Computed values

Within HSE06 + SOC, mobile holes (h⁺) in barium calcium magnesium antimonide BaCaMgSb2 (Cmc21, no. 36) is found to have a thermopower at 300 K for a doping level of 1e+18 cm⁻³ of 353 uV/K, a thermopower at 300 K for a doping level of 1e+19 cm⁻³ of 168 uV/K and a thermopower at 300 K for a doping level of 1e+20 cm⁻³ of 54 uV/K. the zinc scandium gallium oxide Zn3ScGaO6 (R3m, no. 160) (T = 600 K) was studied in DFT-r2SCAN, where its κ_L along a equals 10 W/(m·K), its b-axis lattice thermal conductivity equals 10 W/(m·K) and its c-axis phonon thermal conductivity k_ph equals 4.9 W/(m·K).